Calculations on bilayer Td-MoTe2 with r2SCAN+rVV10 (remark: this method failed a lab check: work of separation) yield a work of separation W$_{sep}$ of 0.33 J/m^2.
With r2SCAN+rVV10, we obtain for LaOF (100)/Cs$_2$PtC$_2$ (10$\bar{1}$0) a W$_{sep}$ of 0.693 J/m^2, a shortest nearest-neighbor distance across the interface of 2.80 Å and an interfacial dipole shift of 1.40 eV.
Calculations on Tm (0001)/PtCoO$_2$ (01$\bar{1}$2) with r2SCAN+rVV10 yield a W$_{sep}$ of 4.70 J/m^2, a shortest nearest-neighbor distance across the interface of 2.04 Å and a ΔΦ (Tm relative to PtCoO$_2$) of -1.54 eV.
With r2SCAN+rVV10, we obtain for InGaO$_3$ (0001)/MgAl$_2$O$_4$ (111) a W$_{sep}$ of 2.23 J/m^2, a shortest nearest-neighbor distance across the interface of 1.70 Å and an interfacial dipole shift of 1.18 eV.
With r2SCAN+rVV10, we obtain for I41/amd Sn(101) on P-3m1 PtSe2(0001), fit 2 a W$_{sep}$ of 0.534 J/m^2, a shortest nearest-neighbor distance across the interface of 2.98 Å and a ΔΦ (Sn relative to PtSe$_2$) of -0.539 eV.
Calculations on Pd$_4$S (100)/Pt$_2$B (0001) with r2SCAN+rVV10 yield a W$_{sep}$ of 3.65 J/m^2, a shortest nearest-neighbor distance across the interface of 2.73 Å and a ΔΦ (Pd$_4$S relative to Pt$_2$B) of -0.48 eV.
Calculations on Sr$_3$V$_2$O$_8$ (01$\bar{1}$2)/Si (100), fit 2 with r2SCAN+rVV10 yield a W$_{sep}$ of 0.989 J/m^2, a shortest nearest-neighbor distance across the interface of 1.70 Å and an interfacial dipole shift of -2.05 eV.
With r2SCAN+rVV10, we obtain for BeAl$_2$O$_4$ (100)/Pb$_2$O$_3$ (10$\bar{1}$) a W$_{sep}$ of 1.78 J/m^2, a shortest nearest-neighbor distance across the interface of 1.78 Å and an interfacial dipole shift of 0.53 eV.
With r2SCAN+rVV10, we obtain for Ti$_3$AlC (100)/BaZrO$_3$ (100) (remark: this method failed a lab check: work of separation) a W$_{sep}$ of 3.22 J/m^2.
With r2SCAN+rVV10, we obtain for MnPd (001)/cubic PbTiO$_3$ (100) (remark: this method failed a lab check: work of separation) a W$_{sep}$ of 2.22 J/m^2.
Calculations on BaTe$_3$ (001)/PtP$_2$ (100) with r2SCAN+rVV10 yield a W$_{sep}$ of 1.12 J/m^2, a shortest nearest-neighbor distance across the interface of 2.52 Å and an interfacial dipole shift of -0.0353 eV.
Calculations on ZnSnAs$_2$ (110)/Li$_2$Se (110) with r2SCAN+rVV10 yield a W$_{sep}$ of 1.01 J/m^2, a shortest nearest-neighbor distance across the interface of 2.56 Å and an interfacial dipole shift of 1.02 eV.
With r2SCAN+rVV10, we obtain for Ni$_3$Sn$_4$ (20$\bar{1}$)/WSi$_2$ (101) a W$_{sep}$ of 2.34 J/m^2, a shortest nearest-neighbor distance across the interface of 2.24 Å and a ΔΦ (Ni$_3$Sn$_4$ relative to WSi$_2$) of -0.74 eV.
Calculations on Zn (0001) in contact with Ga-terminated 211 MAX-structured Ti$_2$GaC (0001) with r2SCAN+rVV10 yield a W$_{sep}$ of 1.82 J/m^2, a contact angle θ of 0 deg and a separation between the metal and substrate slabs of 2.27 Å.
With r2SCAN+rVV10, we obtain for ScS (100)/ThOTe (001) (remark: this method failed a lab check: work of separation) a W$_{sep}$ of 0.559 J/m^2.
Calculations on Pm-3m CsBr(100) on F-43m ZnTe(100), fit 2 with r2SCAN+rVV10 yield a W$_{sep}$ of 0.847 J/m^2, a shortest nearest-neighbor distance across the interface of 2.66 Å and an interfacial dipole shift of -0.711 eV.
Calculations on Tm (10$\bar{1}$1)/CaF$_2$ (111) with r2SCAN+rVV10 (remark: this method failed a lab check: work of separation) yield a W$_{sep}$ of 0.894 J/m^2.
Calculations on C2/m Zn2V2O7(021) on P-1 In4Sn3O12(100) with r2SCAN+rVV10 yield a W$_{sep}$ of 1.08 J/m^2, a shortest nearest-neighbor distance across the interface of 1.91 Å and an interfacial dipole shift of 1.01 eV.
With r2SCAN+rVV10, we obtain for P63/mmc Mg(10-10) on C2/m As2Te3(100) (remark: this method failed a lab check: work of separation) a W$_{sep}$ of 1.21 J/m^2.
With r2SCAN+rVV10, we obtain for Fm-3m Co2MnSi(211) on Pnma Ca2Si(001) (remark: this method failed a lab check: work of separation) a W$_{sep}$ of 2.12 J/m^2.
With r2SCAN+rVV10, we obtain for R3̄m HgIn(011̄2) on a Fm3̄m potassium hexachloroplatinate (100) substrate (remark: this method failed a lab check: work of separation) a W$_{sep}$ of 0.23 J/m^2.
With r2SCAN+rVV10, we obtain for YPtSb (110)/SrN$_2$O$_6$ (110) a W$_{sep}$ of 1.28 J/m^2, a shortest nearest-neighbor distance across the interface of 2.09 Å and an interfacial dipole shift of -0.31 eV.
With r2SCAN+rVV10, we obtain for tetragonal PbTiO$_3$ (100)/TiCoSb (110) a W$_{sep}$ of 1.69 J/m^2, a shortest nearest-neighbor distance across the interface of 1.93 Å and an interfacial dipole shift of -0.55 eV.
Calculations on Au (111)/SbI$_3$ (0001) with r2SCAN+rVV10 (remark: this method failed a lab check: work of separation) yield a W$_{sep}$ of 0.438 J/m^2.